formula, space group, method, remark, result
Pd4La3As4, "Immm, #71", r2SCAN meta-GGA, -, volume of the conventional unit cell (22 atoms) 467.9 Å³
Ti2W, I4/mmm, r2SCAN meta-GGA, -, volume of the conventional unit cell (6 atoms) 99.41 Å³
HfCaS3, "P3m1, #156", PET-MAD-S 1.6 (machine-learned potential), doubtful: it relaxed to a cell whose proportions differ from the given one's by over 8%, volume of the conventional unit cell 110.0 Å³; number of formula units Z 1
Hf2TiC3, I4/mmm, BEEF-vdW, -, volume of the conventional unit cell (12 atoms) 142.3 Å³
MnSiTe3, "R-3, #148", r2SCAN+rVV10, -, volume of the conventional unit cell (hexagonal axes) 843.3 Å³; number of formula units Z 6
AlScN2, "Pmc21, #26", SCAN+rVV10, doubtful: it relaxed to a cell whose proportions differ from the given one's by over 8%, volume of the conventional unit cell 95.90 Å³; number of formula units Z 2
Sn2SbBr, "P-6m2, #187", PET-OMAD-S (machine-learned potential), -, volume of the conventional unit cell 123.3 Å³; number of formula units Z 1
Ti2Ca3O7, "Cmc21, #36", DFT (PBEsol), -, volume of the conventional unit cell 565.0 Å³; number of atoms in the cell 48
Mg2HgZn3Se6, P3m1, r2SCAN+rVV10, -, volume of the conventional unit cell 295.8 Å³; number of formula units Z 1
Rb2Li3FeO4, Ibam, PBE+U, -, volume of the conventional unit cell 572.8 Å³; number of formula units Z 4
TiHfWS6, "P312, #149", PET-OMat-S (machine-learned potential), -, volume of the conventional unit cell (Z = 1) 176.1 Å³
Sr2Pd2SiGe5, Amm2, PET-MAD-S 1.6 (machine-learned potential), -, volume of the conventional unit cell (20 atoms) 405.8 Å³; volume per atom 20.29 Å³
Cs6RbKAu4P4, Cm, HSE06 hybrid DFT, -, volume of the conventional unit cell 1105 Å³; number of formula units Z 2; volume per atom 34.54 Å³
AlBi2S4Br, "C2/m, #12", r2SCAN+rVV10, -, volume of the conventional unit cell (Z = 2) 379.7 Å³
CrLuSe3, "R3c, #161", r2SCAN+rVV10, -, "volume of the conventional unit cell (hexagonal axes, Z = 6) 692.1 Å³"
Al2NiRuTi2, "P-6m2, #187", r2SCAN meta-GGA, -, volume of the conventional unit cell (6 atoms) 85.68 Å³
zinc-blende CdS, "F-43m, #216", DFT (PBEsol), -, volume of the conventional unit cell 198.4 Å³; number of atoms in the cell 8
Ag2CuLiCl4, "Amm2, #38", r2SCAN meta-GGA, -, volume of the conventional unit cell (Z = 2) 364.6 Å³; volume per atom 22.79 Å³
CuCo2, "I4/mmm, #139", EAM (force field), -, volume of the conventional unit cell (6 atoms) 82.09 Å³
Zr2SrBaO6, "Pmm2, #25", rigid-ion Morse (force field), doubtful, volume of the conventional unit cell (10 atoms) 145.8 Å³; volume per atom 14.58 Å³
Ba3GeS5, Pnma, LAK, -, volume of the conventional unit cell 1041 Å³; number of formula units Z 4
Cu2YMg, "Fm-3m, #225", revTPSS, -, volume of the conventional unit cell 285.3 Å³; number of atoms in the cell 16; volume per atom 17.83 Å³
AgCs3, "Cmcm, #63", r2SCAN meta-GGA, -, volume of the conventional unit cell (Z = 4) 1371 Å³
BiNaSe2, "R-3m, #166", r2SCAN meta-GGA, -, "volume of the conventional unit cell (hexagonal axes, 12 atoms) 323.2 Å³"